First-principles data

crystal	space group	method	result
LiScBr4	P2/c	r2SCAN+rVV10	shear modulus 11 GPa; Young's modulus of elasticity 27 GPa
CaAgI3	C2/m	r²SCAN	shear modulus 5 GPa; Young's modulus of elasticity 14 GPa
Na3MgHP2O8	P-1	r²SCAN	shear modulus 46.2 GPa; Young's modulus of elasticity 116 GPa; negative ratio of transverse to axial strain 0.26; crystal density 2.92 g cm⁻³; bulk modulus 78.5 GPa; universal elastic anisotropy index 0.24
LaMnAl11	C2/m	r²SCAN	shear modulus 46.6 GPa; Young's modulus of elasticity 118 GPa; negative ratio of transverse to axial strain 0.26; crystal density 3.64 g cm⁻³; bulk modulus 82.1 GPa; universal elastic anisotropy index 0.31
Zn2InPSe2	R3m	r2SCAN+rVV10	shear modulus 30 GPa; Young's modulus of elasticity 78 GPa
VNi4P16	C2/c	r²SCAN	shear modulus 94.3 GPa; Young's modulus of elasticity 228 GPa; negative ratio of transverse to axial strain 0.21; crystal density 4.33 g cm⁻³; bulk modulus 130 GPa; universal elastic anisotropy index 0.06
Mg3Pd	P6_3cm	r²SCAN	shear modulus 20.7 GPa; Young's modulus of elasticity 56.0 GPa; negative ratio of transverse to axial strain 0.35; crystal density 3.88 g cm⁻³; bulk modulus 63.6 GPa; universal elastic anisotropy index 0.24
V4GePN2	P-6m2	r²SCAN	shear modulus 89.6 GPa; Young's modulus of elasticity 226 GPa; negative ratio of transverse to axial strain 0.26; crystal density 6.08 g cm⁻³; bulk modulus 156 GPa; universal elastic anisotropy index 0.32